DFT results

D03 triiron silicide was studied in r2SCAN, where its volume of the unit cell equals 177.6 Å³ and its number of formula units Z equals 4.